According to r²SCAN+rVV10 shifted to the HSE06 gap, FeGeOTe [Pbcm] has a static index of refraction (electronic only) of 4.90, a high-frequency dielectric constant of 24.0, an index of refraction at 589 nm of 5.57, a long-wavelength refractive-index anisotropy of 2.644, a birefringence Δn at 589 nm of 3.263 and an absorption threshold for vertical transitions at α = 1 μm⁻¹ of 0.90 eV. At the HSE06 + spin-orbit coupling level, electrons in TiRuGe [Ima2] shows a Seebeck coefficient at 900 K and a carrier concentration of 1e+18 cm⁻³ of -3 μV K⁻¹, a Seebeck coefficient at 900 K and a carrier concentration of 1e+19 cm⁻³ of -3 μV K⁻¹, a Seebeck coefficient at 900 K and a carrier concentration of 1e+20 cm⁻³ of -4 μV K⁻¹ and a Seebeck coefficient at 900 K and a carrier concentration of 1e+21 cm⁻³ of -12 μV K⁻¹. At the r²SCAN+U level, NiVO$_{3}$ [P$\bar{1}$] (at 600 K) shows an ω at 50% κ$_{ph}$ accumulation of 87 1/cm and an ω at 90% κ$_{ph}$ accumulation of 242 1/cm. At the rVV10 level, HfTi$_{2}$S$_{3}$Se$_{2}$Te [Cm] shows a mean density of states in a window of roughly ±0.4 eV centred on E$_{F}$ of 0.367 states/eV per atom, an isotropic shear modulus μ (Hill approximation) of 20.18 GPa, an E$_{VRH}$ of 50.93 GPa, an ω$_{max}$(Γ) of the simulation cell of 318.3 1/cm, an enthalpy of mixing ΔH$_{mix}$ from the Cm end members Hf$_{3}$S$_{3}$Se$_{2}$Te and Ti$_{3}$S$_{3}$Se$_{2}$Te of -0.829 meV per atom and a VRH Poisson's ratio of 0.262. At the r²SCAN level, Ca2PdRh3Ge2P2 [C2] shows a mean density of states in a window of roughly ±0.4 eV centred on E$_{F}$ of 0.508 states/eV per atom and an enthalpy of mixing ΔH$_{mix}$ from the I4mm end members CaRh$_{2}$GeP and CaPd$_{2}$GeP of 20.33 meV per atom. According to r²SCAN, CsUO$_{3}$Cl [P2$_{1}$/m] has an average second-order on-site IFC of Cs atoms of 31 N/m, an average second-order on-site IFC of U atoms of 683 N/m, an average second-order on-site IFC of O atoms of 204 N/m and an average second-order on-site IFC of Cl atoms of 43 N/m. According to r²SCAN+rVV10, LaEuTe$_{4}$ [P4mm] has a μ_0M_s of 0.41 T and a spin polarization at E$_{F}$ of 79 %. According to vdW-DF-C09, NiAg2CuAl4 [P3m1] has a mean density of states in a window of roughly ±0.2 eV centred on E$_{F}$ of 0.200 states/eV per atom.